In experiments on KCoO2 (P4/nmm), the density is 3.65 g/cm³ (tetragonal, powder, directly measured, not X-ray density). According to r2SCAN meta-GGA, KCoO₂ in P4/nmm, No. 129 has a density of 3.81 g/cm³, an energy above competing phases of 17 meV/atom and a cohesive energy of 4.28 eV/atom.